Simulation summary

[r²SCAN] tetragonal TaVAl2 (space group I4/mmm): width of hyperbolic range = 0.00 eV, mean interband ε2 from 800 to 2500 nm = 43